Calculations on dilute substitutional O on the N site in δ-tungsten mononitride (P-6m2) with r²SCAN yield a heat of solution ΔH$_{sol}$ at the solubility limit of 2.05 eV and a solute-induced volume change of 2.3 Å³ per solute atom.
Calculations on a neutral Gd vacancy defect in γ-gadolinium trihydride (periodic cell with 24 atoms) with GGA-PBEsol (remark: doubtful) yield a spin polarization near the Fermi level of 23.12 %.
Calculations on Si on P's site in CdP2 (Pna21) (site 4a at 0.12 0.44 0.35, in the growth that favours it most) with r2SCAN with HSE06 band edges yield a defect formation energy of the +1 charge state for E$_F$ at the valence band edge of 1.49 eV, a defect formation energy of the 0 charge state for E$_F$ at the valence band edge of 1.56 eV and a defect formation energy of the -1 charge state for E$_F$ at the valence band edge of 2.23 eV.
Calculations on non-crystalline Sn$_9$Sb$_{16}$Se$_{75}$ (at.%) with r2SCAN+rVV10 (remark: a learned potential made the glass; this method failed its lab check; its conductivities tend to be low) yield an Allen–Feldman thermal conductivity κ$_{AF}$ at T = 100 K of 0.133 W/(m·K), an Allen–Feldman thermal conductivity κ$_{AF}$ at T = 150 K of 0.140 W/(m·K), an Allen–Feldman thermal conductivity κ$_{AF}$ at T = 200 K of 0.143 W/(m·K), an Allen–Feldman thermal conductivity κ$_{AF}$ at T = 250 K of 0.145 W/(m·K), an Allen–Feldman thermal conductivity κ$_{AF}$ at T = 400 K of 0.147 W/(m·K) and an Allen–Feldman thermal conductivity κ$_{AF}$ at T = 500 K of 0.147 W/(m·K).
With r2SCAN + spin-orbit coupling, we obtain for CB electrons in fergusonite lanthanum niobate (C2/c) a 600 K Seebeck coefficient when doped to 1e+18 carriers per cubic centimeter of -757 uV/K, a 600 K Seebeck coefficient when doped to 1e+19 carriers per cubic centimeter of -558 uV/K, a 600 K Seebeck coefficient when doped to 1e+20 carriers per cubic centimeter of -361 uV/K and a 600 K Seebeck coefficient when doped to 1e+21 carriers per cubic centimeter of -174 uV/K.
With DD-r2SCANH with spin-orbit coupling, we obtain for tetragonal Cu$_2$MgGeSe$_4$ (I-42m) a calculated E$_g$ of 1.1 eV.
Calculations on orthorhombic Na$_2$PtO$_2$(011) deposited on trigonal PtS$_2$(0001) with r2SCAN+rVV10 yield a work of separation per unit area of 0.59 J m⁻², a shortest film–substrate distance of 2.82 Å and an interface dipole potential of -2.85 eV.
With r²SCAN, we obtain for tetragonal Ca$_2$RhAu (P4/mmm) a G-modulus of 29.5 GPa, a Young's modulus of 76.6 GPa, a ν of 0.30, a density ρ of 7.33 g/cm3, a bulk modulus under hydrostatic loading of 64.0 GPa and a universal anisotropy factor A$_U$ of 0.07.
Calculations on VB2 on N-terminated diamond(001) with r2SCAN with HSE06 band edges (remark: this method failed its lab check) yield an n-type SBH of 3.14 eV and a p-type SBH of 2.16 eV.
With PBEsol + spin-orbit coupling, we obtain for tetragonal LaIrAs (I4$_1$md) a superconducting transition temperature for μ* = 0.10 of 5.5 K and a superconducting transition temperature for μ* = 0.16 of 3.4 K.
With optB86b-vdW, we obtain for InGa3NP2As (Pmm2) a calculated E$_g$ of 0.0 eV.
With r²SCAN, we obtain for rhombohedral Eu$_2$Au$_6$Al$_3$ (R-3c) a DOS at the Fermi level of 0.56 per eV per atom.